Calculated properties

According to r²SCAN, monoclinic Mo8P5 [Pm, No. 6] has a ħω_p of 2.92 eV, a root-mean-square Fermi velocity of 2.92 ×10⁵ m/s, a bulk resistivity × electron mean free path of 18.9 ×10⁻¹⁶ Ω m², a smallest intraband plasma frequency of 1.69 eV, a maximum plasma frequency of 4.41 eV and a figure of merit ρλ along the optimal transport axis of 9.01 ×10⁻¹⁶ Ω m².
According to r2SCAN+rVV10, Rb2Ce3S6 [C2/m] has a ħω_p of 0.26 eV, a root-mean-square Fermi velocity of 0.21 ×10⁵ m/s, a bulk resistivity × electron mean free path of 174 ×10⁻¹⁶ Ω m², a smallest intraband plasma frequency of 0.03 eV, a maximum plasma frequency of 0.31 eV and a figure of merit ρλ along the optimal transport axis of 116 ×10⁻¹⁶ Ω m².
According to r²SCAN, monoclinic Y2Zr3Ni2 [C2/m, No. 12] has a ħω_p of 2.86 eV, a root-mean-square Fermi velocity of 2.49 ×10⁵ m/s, a bulk resistivity × electron mean free path of 16.0 ×10⁻¹⁶ Ω m², a smallest intraband plasma frequency of 2.15 eV, a maximum plasma frequency of 3.18 eV and a figure of merit ρλ along the optimal transport axis of 13.0 ×10⁻¹⁶ Ω m².
According to r²SCAN, triclinic In3Sn3Bi [P-1, No. 2] has a ħω_p of 6.09 eV, a root-mean-square Fermi velocity of 9.22 ×10⁵ m/s, a bulk resistivity × electron mean free path of 13.1 ×10⁻¹⁶ Ω m², a smallest intraband plasma frequency of 5.26 eV, a maximum plasma frequency of 6.80 eV and a figure of merit ρλ along the optimal transport axis of 10.3 ×10⁻¹⁶ Ω m².
According to r²SCAN, Rh2TiAl [I4/mmm] has a ħω_p of 4.38 eV, a root-mean-square Fermi velocity of 5.74 ×10⁵ m/s, a bulk resistivity × electron mean free path of 14.8 ×10⁻¹⁶ Ω m², a smallest intraband plasma frequency of 1.65 eV, a maximum plasma frequency of 7.22 eV and a figure of merit ρλ along the optimal transport axis of 5.59 ×10⁻¹⁶ Ω m².
At the r²SCAN level, hexagonal MgHf2Zn6 [P6/mmm, No. 191] shows a ħω_p of 4.08 eV, a root-mean-square Fermi velocity of 5.73 ×10⁵ m/s, a bulk resistivity × electron mean free path of 18.4 ×10⁻¹⁶ Ω m², a smallest intraband plasma frequency of 3.41 eV, a maximum plasma frequency of 5.15 eV and a figure of merit ρλ along the optimal transport axis of 11.1 ×10⁻¹⁶ Ω m².
At the r²SCAN level, orthorhombic Ca4Pd3Ag [Pmm2, No. 25] shows a ħω_p of 3.96 eV, a root-mean-square Fermi velocity of 6.53 ×10⁵ m/s, a bulk resistivity × electron mean free path of 21.9 ×10⁻¹⁶ Ω m², a smallest intraband plasma frequency of 3.52 eV, a maximum plasma frequency of 4.69 eV and a figure of merit ρλ along the optimal transport axis of 17.0 ×10⁻¹⁶ Ω m².
At the r²SCAN level, Ba4InO [I41/a] shows a ħω_p of 1.21 eV, a root-mean-square Fermi velocity of 1.91 ×10⁵ m/s, a bulk resistivity × electron mean free path of 76.1 ×10⁻¹⁶ Ω m², a smallest intraband plasma frequency of 0.93 eV, a maximum plasma frequency of 1.33 eV and a figure of merit ρλ along the optimal transport axis of 64.2 ×10⁻¹⁶ Ω m².
At the r²SCAN level, monoclinic Zr2Ti3Bi2 [C2/m, No. 12] shows a ħω_p of 1.37 eV, a root-mean-square Fermi velocity of 1.99 ×10⁵ m/s, a bulk resistivity × electron mean free path of 55.9 ×10⁻¹⁶ Ω m², a smallest intraband plasma frequency of 1.28 eV, a maximum plasma frequency of 1.52 eV and a figure of merit ρλ along the optimal transport axis of 45.6 ×10⁻¹⁶ Ω m².
According to r²SCAN, Sr2Pd5Cu5 [Pmmm] has a ħω_p of 4.51 eV, a root-mean-square Fermi velocity of 6.62 ×10⁵ m/s, a bulk resistivity × electron mean free path of 16.8 ×10⁻¹⁶ Ω m², a smallest intraband plasma frequency of 4.32 eV, a maximum plasma frequency of 4.62 eV and a figure of merit ρλ along the optimal transport axis of 16.1 ×10⁻¹⁶ Ω m².
According to r²SCAN, orthorhombic Sc5Hf5Ge6 [Amm2, No. 38] has a ħω_p of 1.92 eV, a root-mean-square Fermi velocity of 2.74 ×10⁵ m/s, a bulk resistivity × electron mean free path of 38.2 ×10⁻¹⁶ Ω m², a smallest intraband plasma frequency of 1.81 eV, a maximum plasma frequency of 2.08 eV and a figure of merit ρλ along the optimal transport axis of 36.3 ×10⁻¹⁶ Ω m².
At the r²SCAN level, orthorhombic La2Pt5Al3 [Ibam, No. 72] shows a ħω_p of 2.67 eV, a root-mean-square Fermi velocity of 3.12 ×10⁵ m/s, a bulk resistivity × electron mean free path of 23.8 ×10⁻¹⁶ Ω m², a smallest intraband plasma frequency of 2.47 eV, a maximum plasma frequency of 2.87 eV and a figure of merit ρλ along the optimal transport axis of 20.2 ×10⁻¹⁶ Ω m².
At the r²SCAN level, tetragonal TiRh4Zn2Ge [P4/mmm, No. 123] shows a ħω_p of 3.80 eV, a root-mean-square Fermi velocity of 5.48 ×10⁵ m/s, a bulk resistivity × electron mean free path of 19.7 ×10⁻¹⁶ Ω m², a smallest intraband plasma frequency of 3.48 eV, a maximum plasma frequency of 4.38 eV and a figure of merit ρλ along the optimal transport axis of 15.7 ×10⁻¹⁶ Ω m².
According to r²SCAN, triclinic Ag5Au5In [P-1, No. 2] has a ħω_p of 5.67 eV, a root-mean-square Fermi velocity of 9.21 ×10⁵ m/s, a bulk resistivity × electron mean free path of 15.0 ×10⁻¹⁶ Ω m², a smallest intraband plasma frequency of 5.07 eV, a maximum plasma frequency of 6.29 eV and a figure of merit ρλ along the optimal transport axis of 12.6 ×10⁻¹⁶ Ω m².
At the r²SCAN level, orthorhombic ErFeB4 [Pbam, No. 55] shows a ħω_p of 2.15 eV, a root-mean-square Fermi velocity of 2.93 ×10⁵ m/s, a bulk resistivity × electron mean free path of 33.2 ×10⁻¹⁶ Ω m², a smallest intraband plasma frequency of 1.68 eV, a maximum plasma frequency of 2.45 eV and a figure of merit ρλ along the optimal transport axis of 27.0 ×10⁻¹⁶ Ω m².
According to r²SCAN, tetragonal ScMnPd6 [P4/mmm, No. 123] has a ħω_p of 3.94 eV, a root-mean-square Fermi velocity of 3.30 ×10⁵ m/s, a bulk resistivity × electron mean free path of 13.3 ×10⁻¹⁶ Ω m², a smallest intraband plasma frequency of 3.19 eV, a maximum plasma frequency of 4.27 eV and a figure of merit ρλ along the optimal transport axis of 12.0 ×10⁻¹⁶ Ω m².